DFT results

With DFT (r2SCAN), we obtain for CaSc₂Pd₉ (#123) a unit cell volume (12 atoms) of 193.9 Å³.
Calculations on Cs₂NaAlF₆ (#225) with DFT (r2SCAN) yield a volume of the conventional unit cell (Z = 4) of 635.6 Å³.
With DFT (r2SCAN), we obtain for La₃Te₂I₅ (#11) a cell volume (20 atoms) of 837.2 Å³.
With DFT (r2SCAN), we obtain for Ti₂MoPdCd (#107) a cell volume of 165.0 Å³ and a number of formula units Z of 2.